First-principles data

With r2SCAN+rVV10, we obtain for pyrite-type RuSe2 a density ρ of 8.16 g/cc, a signed distance to the hull of all other phases (positive above) of -204 meV per atom and a cohesive energy (E_coh) of 4.58 eV per atom. Experiment gives RuSe2 (Pa-3) a density of 8.25 g/cm³ (pyrite) and a cohesive energy of 4.59 eV per atom (heats of formation).